DFT results

| crystal | symmetry | theory | result |
|---|---|---|---|
| Zn$_2$HgMg$_3$S$_2$Se$_4$ | P1, No. 1 | PET-OMat-S+D3(BJ) (machine-learned potential) | unit-cell volume (Z = 1) 288.6 Å³; volume per atom 24.05 Å³ |
| B2 InTe | - | MS0 | unit cell volume (Z = 1) 54.90 Å³ |
| Mg2AuRh | Fm-3m | r2SCAN | unit cell volume 252.9 Å³; number of atoms in the cell 16 |
| PdP$_2$ | C2/c, No. 15 | PBE | cell volume V (Z = 4) 206.3 Å³ |
| SnRu$_4$FeMnSb | P4/mmm, No. 123 | r2SCAN | cell volume V 118.7 Å³; number of formula units Z 1 |
| Th$_2$AsPTe$_2$ | P$\bar{4}$m2, No. 115 | r2SCAN | unit cell volume 162.9 Å³; number of atoms in the cell 6 |
| Nb$_{21}$Y$_6$C$_{26}$ | Fm$\bar{3}$m, No. 225 | r2SCAN | conventional cell volume 2593 Å³; number of atoms in the cell 212 |
| NbSiC$_2$ | P6$_3$mc, No. 186 | PBEsol | volume of the unit cell (Z = 2) 97.02 Å³ |
| CsSc5S8 | C2/m | r2SCAN | unit cell volume (Z = 2) 649.2 Å³ |
| NiAs-type MgSe | - | PET-OMAD-S (machine-learned potential) | unit-cell volume 81.26 Å³; number of formula units Z 2 |
| beta-InSe | - | rev-vdW-DF2 | volume of the conventional unit cell 240.6 Å³; number of atoms in the cell 8; volume per atom 30.08 Å³ |
| SnZrBa$_2$O$_6$ | P4/mmm, No. 123 | PBEsol | unit cell volume (Z = 1) 143.3 Å³; volume per atom 14.33 Å³ |
| B2 LaMg | - | PBEsol | cell volume V (2 atoms) 59.61 Å³ |
| ordered CdSe$_{0.625}$Te$_{0.375}$ | P3m1, No. 156 | r2SCAN | cell volume V (16 atoms) 498.9 Å³ |
| V$_3$NbTa$_2$N$_6$ | P$\bar{6}$, No. 174 | PBEsol | unit cell volume 123.8 Å³; number of formula units Z 1 |
| La5Sn3 | P63/mcm | PBEsol | unit cell volume 524.8 Å³; number of atoms in the cell 16 |
| PtTi$_2$S$_4$Se$_2$ | P3m1, No. 156 | r²SCAN+D3(BJ) | volume of the unit cell 181.3 Å³; number of atoms in the cell 9 |
| NbPb$_2$ScO$_6$ | Pmm2, No. 25 | SevenNet-0 (machine-learned potential) | cell volume 147.2 Å³; number of atoms in the cell 10; volume per atom 14.72 Å³ |
| LiSr3AlAs2Se2 | P2/m | r²SCAN+rVV10 | cell volume V 468.2 Å³; number of atoms in the cell 18 |
| CsCrO2 (cesium chromium oxide) | Fd-3m | PBEsol | conventional cell volume 607.2 Å³; number of formula units Z 8; volume per atom 18.97 Å³ |
| Sc2TaVO8 | I-4 | r²SCAN+rVV10 | cell volume V (24 atoms) 254.1 Å³; volume per atom 10.59 Å³ |
| Li6Cd2O2(O2)3 | R3m | r²SCAN+rVV10 | volume of the unit cell (hexagonal axes, 48 atoms) 467.0 Å³ |
| Ta$_2$TiCN$_2$ | P$\bar{3}$m1, No. 164 | HSEsol | volume of the unit cell (6 atoms) 60.86 Å³ |
| MoRe$_3$O$_{12}$ | Cmmm, No. 65 | PBE | unit cell volume (Z = 2) 433.7 Å³ |